Simulation summary

Formula; Symmetry; Case; Method; Remark; Highest spin magnetic moment among all atomic sites [Bohr magnetons]
barium uranium manganese sulfide Ba2UMnS6; Fm-3m, #225; +0.5% uniaxial strain parallel to [110]; HISS; -; 4.146
tungsten molybdenum vanadium telluride WMo2VTe8; P-6m2, #187; -; rVV10; doubtful: the moment doesn't fit the electron count, so bands are partly filled on this k-mesh; 1.035
Cr2VNb2N5; P1; P1 order; PBEsol; doubtful; 1.992
copper chromium sulfide CuCrS2; R3m, #160; (11-20) slab, 5.2 Å thick film; AM05; -; 3.211
lithium manganese chloride Li2MnCl4; I-4, #82; parallel spins; BEEF-vdW; -; 4.433
rubidium osmium fluoride RbOsF6; R-3m, #166; -; RS-DDH; -; 2.418
tungsten vanadium telluride WVTe4; R3m, #160; lattice fixed to that of WMoTe4; HSEsol; -; 1.425
Ti4MnSe8; R-3m; Pb substituting for Ti (site 2 of 2), 1 in 16; HISS; -; 4.637